According to r2SCAN, Ag1 Ba6 Zn5 [Cmmm] has a free-carrier plasma frequency of 3.70 eV, a r.m.s. Fermi speed of 4.80 ×10⁵ m/s, a λ × ρ_0 of 18.3 ×10⁻¹⁶ Ω m², a lowest Drude plasma frequency of 3.58 eV, an ω_p,max of 3.86 eV and a ρλ product along the best axis of 16.2 ×10⁻¹⁶ Ω m². According to r2SCAN, Ce1 Cu1 Ge2 Ni1 [P4/nmm] has a calculated band gap of 0.00 eV. According to r2SCAN, H6 Li1 Na2 Rh1 [P-3m1] has an E_hull of 0.0 meV per atom, an E_coh per atom of 2.76 eV/atom and a density of 2.33 g/cm³. At the PBEsol+DMFT level, AgCr4MnSe8 [F-43m] (-0.8% biaxial strain in the (001) plane) shows a maximum PM-phase persistent d-shell moment of 4.216 μ_B and a maximum instantaneous local moment of a d shell of 4.294 μ_B. According to AFQMC, As2 Br2 Se1 Te1 [Pm] (Pm order with 62% unlike pairs) has an E_coh per atom of 2.391 eV/atom. According to r2SCAN, As3 La1 Si1 [Pbca] has an imaginary part of the interband dielectric function at 3 eV of 10 and an imaginary part of the interband dielectric function at 5 eV of 12. At the r2SCAN level, As1 Pd2 [Cmc2_1] shows an ε_1 at 633 nm of -4.6 and an imaginary part of the relative permittivity at 633 nm of 20. According to r2SCAN+rVV10, F12 Sb2 Sr1 [C2] has a Sb NQCC (absolute value) of 66.7 MHz and a highest ν_NQR(Sb) of 19.8 MHz.